DFT-HSE06 run on Li₃TlMg₄F₁₂ [Im-3, No. 204] finished: computed bandgap energy = 6.84 eV
DFT-r2SCAN run on Ir₂NbGa [I4/mmm, No. 139] finished: volume = 15.0 Å3/atom
r²SCAN+U+rVV10 run on In₂GaCrCl₆ [R-3, No. 148] finished: in-plane (ab) hole effective mass = 2.8 mₑ, effective mass of holes in the c direction = 1.2 mₑ
DFT-r2SCAN run on Ta5Ni4P4 [I4/m] finished: modulus of elasticity in shear = 123 GPa, elastic modulus = 316 GPa
r²SCAN+rVV10 run on Ba₄AsS₂ [Cmcm, No. 63] finished: Vzz at the As nucleus = -8.83 ×10²¹ V/m², EFG asymmetry parameter η at the As site = 0.74, magnitude of CQ(As) = 66.4 MHz, highest ν_NQR(As) = 36.1 MHz, Vzz at the S nucleus = -0.23 ×10²¹ V/m², EFG asymmetry parameter η at the S site = 0.99
r²SCAN+U run on MgMn₂AsO₄ [C2/c, No. 15] finished: number of 3d electrons per manganese atom in filled states = 5.2, mean energy of the filled manganese 3d states measured from the Fermi level = -4.32 eV, number of 4s electrons per arsenic atom in filled states = 1.8, mean energy of the filled arsenic 4s states measured from the Fermi level = -9.74 eV, number of 4p electrons per arsenic atom in filled states = 2.2, mean energy of the filled arsenic 4p states measured from the Fermi level = -4.88 eV
DFT-PBEsol run on InSeO3H [P-1], on the lattice of InSeO3F finished: ⟨dNN⟩ = 1.743 Å, mean distance d_avg of the 2 nearest atoms from the H site = 2.092 Å
r²SCAN+U run on Ag₂VF₆ [P2₁/c, No. 14] finished: VB effective density of states at 300 K = 1.2e+21 per cm³, spacing between the uppermost valence band and the next one of like spin = 0.00 eV, energy distance to the opposite-spin VBM = 0.34 eV